DFT results

Compound, Symmetry, Method, Result
Li2CoSiO4, Pna21, r²SCAN+U, mean on site force constant (Li) 77 N/m; mean on site force constant (Co) 212 N/m; mean on site force constant (Si) 721 N/m; mean on site force constant (O) 287 N/m
Nb4Co2C, "Fd-3m, cubic", DFT-r2SCAN, mean on site force constant (Nb) 216 N/m; mean on site force constant (Co) 111 N/m; mean on site force constant (C) 260 N/m
ordered Cs0.75Rb0.25Cl, "Cmmm, orthorhombic", r²SCAN+rVV10, mean on site force constant (Cs) 31 N/m; mean on site force constant (Rb) 26 N/m; mean on site force constant (Cl) 27 N/m
MnGaTeO6, "C2/c, monoclinic", r²SCAN+U, mean on site force constant (Mn) 230 N/m; mean on site force constant (Ga) 295 N/m; mean on site force constant (Te) 728 N/m; mean on site force constant (O) 240 N/m
cubic Cr3B7O13Cl boracite, -, r²SCAN+U, mean on site force constant (Cr) 207 N/m; mean on site force constant (B) 531 N/m; mean on site force constant (O) 434 N/m; mean on site force constant (Cl) 28 N/m
La2PdO4, "P4/ncc, tetragonal", DFT-r2SCAN, mean on site force constant (La) 181 N/m; mean on site force constant (Pd) 300 N/m; mean on site force constant (O) 144 N/m
SrMgPt, "Pnma, orthorhombic", DFT-r2SCAN, mean on site force constant (Sr) 70 N/m; mean on site force constant (Mg) 67 N/m; mean on site force constant (Pt) 66 N/m
Mg14ZnFeO16, P4/mmm, r²SCAN+U, mean on site force constant (Mg) 187 N/m; mean on site force constant (Zn) 156 N/m; mean on site force constant (Fe) 194 N/m; mean on site force constant (O) 192 N/m
Pb2Cu(OH)4Cl2, P4mm, r²SCAN+rVV10, mean on site force constant (Pb) 106 N/m; mean on site force constant (Cu) 217 N/m; mean on site force constant (O) 362 N/m; mean on site force constant (H) 264 N/m; mean on site force constant (Cl) 39 N/m
GePS, "Pnna, orthorhombic", r²SCAN+rVV10, mean on site force constant (Ge) 236 N/m; mean on site force constant (P) 177 N/m; mean on site force constant (S) 152 N/m
Cs3CoBr5, "I4/mcm, tetragonal", r²SCAN+U+rVV10, mean on site force constant (Cs) 26 N/m; mean on site force constant (Co) 139 N/m; mean on site force constant (Br) 49 N/m
KSb4F13, I-4, DFT-r2SCAN, mean on site force constant (K) 33 N/m; mean on site force constant (Sb) 324 N/m; mean on site force constant (F) 110 N/m
KSmP2S6, "P21, monoclinic", DFT-r2SCAN, mean on site force constant (K) 25 N/m; mean on site force constant (Sm) 117 N/m; mean on site force constant (P) 391 N/m; mean on site force constant (S) 150 N/m
CaMgSi, "Pnma, orthorhombic", DFT-r2SCAN, mean on site force constant (Ca) 67 N/m; mean on site force constant (Mg) 77 N/m; mean on site force constant (Si) 90 N/m
BC8 Si, -, DFT-r2SCAN, mean on site force constant (Si) 193 N/m
plattnerite (PbO2), -, DFT-r2SCAN, mean on site force constant (Pb) 293 N/m; mean on site force constant (O) 162 N/m
WCoP2, "P63/mmc, hexagonal", DFT-r2SCAN, mean on site force constant (W) 321 N/m; mean on site force constant (Co) 167 N/m; mean on site force constant (P) 229 N/m
Sr(OH)Cl, P63mc, DFT-r2SCAN, mean on site force constant (Sr) 110 N/m; mean on site force constant (O) 340 N/m; mean on site force constant (H) 280 N/m; mean on site force constant (Cl) 45 N/m
MnGa2S4, "P-42m, tetragonal", DFT-r2SCAN, mean on site force constant (Mn) 117 N/m; mean on site force constant (Ga) 178 N/m; mean on site force constant (S) 146 N/m
Mg3MnO4, Pmmm, r²SCAN+U, mean on site force constant (Mg) 172 N/m; mean on site force constant (Mn) 171 N/m; mean on site force constant (O) 177 N/m
kyawthuite (BiSbO4), "C2/c, monoclinic", DFT-r2SCAN, mean on site force constant (Bi) 170 N/m; mean on site force constant (Sb) 531 N/m; mean on site force constant (O) 197 N/m
HoCuIn, "P-62m, hexagonal", DFT-r2SCAN, mean on site force constant (Ho) 97 N/m; mean on site force constant (Cu) 72 N/m; mean on site force constant (In) 100 N/m
LaAsTe, "Pnma, orthorhombic", r²SCAN+rVV10, mean on site force constant (La) 117 N/m; mean on site force constant (As) 92 N/m; mean on site force constant (Te) 86 N/m
Nd3SbO7, "Cmcm, orthorhombic", DFT-r2SCAN, mean on site force constant (Nd) 209 N/m; mean on site force constant (Sb) 553 N/m; mean on site force constant (O) 183 N/m